## Ag3Co3Al in R3m, No. 160
r²SCAN results
remark: doubtful
unit-cell volume (hexagonal axes, 21 atoms): 300.3 Å³